DFT results

Formula & Space group & Functional & Result \\
\hline
CaNi$_2$Al & P6$_3$/mmc & r²SCAN & hull distance 41 meV atom⁻¹; cohesive energy 4.10 eV atom⁻¹; DOS at E$_F$ 0.58 per eV per atom; unrenormalized Sommerfeld coefficient γ$_0$ 5.48 mJ/(mol K²); theoretical density 4.25 g/cm3 \\
Fe$_2$Co & P$\bar{1}$ & r²SCAN & hull distance 51 meV atom⁻¹; cohesive energy 4.80 eV atom⁻¹; DOS at E$_F$ 0.36 per eV per atom; unrenormalized Sommerfeld coefficient γ$_0$ 2.52 mJ/(mol K²); theoretical density 8.26 g/cm3 \\
AgIn$_6$Sn$_2$ & C2/m & r²SCAN & hull distance 94 meV atom⁻¹; cohesive energy 2.57 eV atom⁻¹; DOS at E$_F$ 0.43 per eV per atom; unrenormalized Sommerfeld coefficient γ$_0$ 9.00 mJ/(mol K²); theoretical density 7.15 g/cm3; SOC-corrected formation energy 0.073 eV atom⁻¹ \\
Fe$_2$Ni$_3$Ga & P$\bar{3}$m1 & r²SCAN & hull distance 69 meV atom⁻¹; cohesive energy 4.50 eV atom⁻¹; DOS at E$_F$ 0.82 per eV per atom; unrenormalized Sommerfeld coefficient γ$_0$ 11.58 mJ/(mol K²); theoretical density 8.52 g/cm3 \\
Ca$_2$Ga$_2$Al & C2/m & r²SCAN & hull distance 4 meV atom⁻¹; cohesive energy 3.20 eV atom⁻¹; DOS at E$_F$ 0.40 per eV per atom; unrenormalized Sommerfeld coefficient γ$_0$ 4.75 mJ/(mol K²); theoretical density 3.51 g/cm3 \\
Au$_2$ZnSn & Pmmn & r²SCAN & hull distance 43 meV atom⁻¹; cohesive energy 3.03 eV atom⁻¹; DOS at E$_F$ 0.32 per eV per atom; unrenormalized Sommerfeld coefficient γ$_0$ 3.04 mJ/(mol K²); theoretical density 11.92 g/cm3; SOC-corrected formation energy -0.147 eV atom⁻¹ \\
Rh$_4$InBi$_{12}$ & Im$\bar{3}$ & r2SCAN+rVV10 & hull distance 15 meV atom⁻¹; cohesive energy 3.49 eV atom⁻¹; DOS at E$_F$ 0.34 per eV per atom; unrenormalized Sommerfeld coefficient γ$_0$ 13.8 mJ/(mol K²); theoretical density 11.04 g/cm3; SOC-corrected formation energy -0.114 eV atom⁻¹ \\
Hf$_2$GaTe & Cmcm & r2SCAN+rVV10 & hull distance 0.0 meV atom⁻¹; cohesive energy 5.48 eV atom⁻¹; DOS at E$_F$ 0.30 per eV per atom; unrenormalized Sommerfeld coefficient γ$_0$ 2.84 mJ/(mol K²); theoretical density 10.68 g/cm3; SOC-corrected formation energy -0.750 eV atom⁻¹ \\
Ca$_2$Zn$_3$In$_5$ & Ibam & r²SCAN & hull distance 45 meV atom⁻¹; cohesive energy 2.39 eV atom⁻¹; DOS at E$_F$ 0.28 per eV per atom; unrenormalized Sommerfeld coefficient γ$_0$ 6.6 mJ/(mol K²); theoretical density 6.02 g/cm3 \\
Ca$_2$PdCu$_4$As$_3$ & P$\bar{4}$m2 & r²SCAN & hull distance 63 meV atom⁻¹; cohesive energy 3.83 eV atom⁻¹; DOS at E$_F$ 0.23 per eV per atom; unrenormalized Sommerfeld coefficient γ$_0$ 5.4 mJ/(mol K²); theoretical density 6.42 g/cm3 \\
V$_5$Ga$_2$C$_3$ & R$\bar{3}$m & r²SCAN & hull distance 0.0 meV atom⁻¹; cohesive energy 5.78 eV atom⁻¹; DOS at E$_F$ 0.51 per eV per atom; unrenormalized Sommerfeld coefficient γ$_0$ 12.0 mJ/(mol K²); theoretical density 6.38 g/cm3 \\
UHfTe$_4$ & P2/m & r2SCAN+rVV10 & hull distance 80 meV atom⁻¹; cohesive energy 4.72 eV atom⁻¹; DOS at E$_F$ 0.43 per eV per atom; unrenormalized Sommerfeld coefficient γ$_0$ 6.12 mJ/(mol K²); theoretical density 7.57 g/cm3; SOC-corrected formation energy -0.935 eV atom⁻¹ \\
Ag$_2$VF$_8$ & C2/m & r2SCAN+rVV10 & hull distance 41 meV atom⁻¹; cohesive energy 3.87 eV atom⁻¹; DOS at E$_F$ 0.12 per eV per atom; unrenormalized Sommerfeld coefficient γ$_0$ 3.0 mJ/(mol K²); theoretical density 4.77 g/cm3 \\
Fe$_5$Si & P$\bar{3}$m1 & r²SCAN & hull distance 1 meV atom⁻¹; cohesive energy 4.82 eV atom⁻¹; DOS at E$_F$ 0.64 per eV per atom; unrenormalized Sommerfeld coefficient γ$_0$ 9.06 mJ/(mol K²); theoretical density 7.42 g/cm3 \\
Nb$_3$SiS$_6$ & P6$_3$22 & r²SCAN & hull distance 92 meV atom⁻¹; cohesive energy 5.25 eV atom⁻¹; DOS at E$_F$ 0.27 per eV per atom; unrenormalized Sommerfeld coefficient γ$_0$ 6.4 mJ/(mol K²); theoretical density 4.55 g/cm3 \\
Na2NpHfS4 & P2/m & r²SCAN & hull distance 59 meV atom⁻¹; cohesive energy 4.85 eV atom⁻¹; DOS at E$_F$ 0.33 per eV per atom; unrenormalized Sommerfeld coefficient γ$_0$ 6.24 mJ/(mol K²); theoretical density 5.68 g/cm3; SOC-corrected formation energy -1.738 eV atom⁻¹ \\
La$_6$NiSn$_2$ & P$\bar{6}$2m & r²SCAN & hull distance 27 meV atom⁻¹; cohesive energy 4.41 eV atom⁻¹; DOS at E$_F$ 0.82 per eV per atom; unrenormalized Sommerfeld coefficient γ$_0$ 17.46 mJ/(mol K²); theoretical density 6.66 g/cm3; SOC-corrected formation energy -0.549 eV atom⁻¹ \\
LaY$_2$Pd & P4/mmm & r²SCAN & hull distance 52 meV atom⁻¹; cohesive energy 4.49 eV atom⁻¹; DOS at E$_F$ 0.59 per eV per atom; unrenormalized Sommerfeld coefficient γ$_0$ 5.56 mJ/(mol K²); theoretical density 6.24 g/cm3 \\
Sr$_2$YMg$_9$ & R$\bar{3}$m & r²SCAN & hull distance 50 meV atom⁻¹; cohesive energy 1.97 eV atom⁻¹; DOS at E$_F$ 0.65 per eV per atom; unrenormalized Sommerfeld coefficient γ$_0$ 18.2 mJ/(mol K²); theoretical density 2.39 g/cm3 \\
La$_6$RuRhPt$_2$ & R3 & r²SCAN & hull distance 56 meV atom⁻¹; cohesive energy 5.41 eV atom⁻¹; DOS at E$_F$ 0.69 per eV per atom; unrenormalized Sommerfeld coefficient γ$_0$ 16.2 mJ/(mol K²); theoretical density 7.79 g/cm3; SOC-corrected formation energy -0.720 eV atom⁻¹ \\
FeCo$_4$Ga & C2/m & r²SCAN & hull distance 55 meV atom⁻¹; cohesive energy 4.52 eV atom⁻¹; DOS at E$_F$ 0.68 per eV per atom; unrenormalized Sommerfeld coefficient γ$_0$ 9.66 mJ/(mol K²); theoretical density 8.71 g/cm3 \\
La$_2$CeN$_3$ & C2/c & r²SCAN & hull distance 4 meV atom⁻¹; cohesive energy 5.95 eV atom⁻¹; DOS at E$_F$ 0.57 per eV per atom; unrenormalized Sommerfeld coefficient γ$_0$ 8.10 mJ/(mol K²); theoretical density 7.15 g/cm3 \\
AgBi3 & Imm2 & r2SCAN+rVV10 & hull distance 164 meV atom⁻¹; cohesive energy 2.54 eV atom⁻¹; DOS at E$_F$ 0.43 per eV per atom; unrenormalized Sommerfeld coefficient γ$_0$ 4.04 mJ/(mol K²); theoretical density 10.61 g/cm3; SOC-corrected formation energy 0.170 eV atom⁻¹ \\
Sr3ZnIn2 & Cmmm & r²SCAN & hull distance 38 meV atom⁻¹; cohesive energy 2.36 eV atom⁻¹; DOS at E$_F$ 0.58 per eV per atom; unrenormalized Sommerfeld coefficient γ$_0$ 8.16 mJ/(mol K²); theoretical density 4.80 g/cm3 \\